First-principles data

cubic tripotassium bismuthide | r²SCAN | magnetic moment: 0.00 μB per formula unit